AlCuLiSc in F-43m, #216 was studied in DFT-HSE06, where its min. optical phonon freq. at Γ (imag. as negative) equals 193.5 cm-1.